Simulation summary

crystal, symmetry, functional, wavenumber of the lowest-lying optical phonon at the Brillouin zone centre (negative if imaginary) [1/cm]
tetragonal NaIF, I4/mmm, r2SCAN, -113.3
monoclinic intermetallic Zn8AgAu, P2/m, PBEsol, 40.51
monoclinic rubidium aluminum telluride RbAlTe2, C2/c, SevenNet-l3i5 (machine-learned potential), 22.27
KCdCO3H, P-6m2, SevenNet-l3i5+D3(BJ) (machine-learned potential), -162.0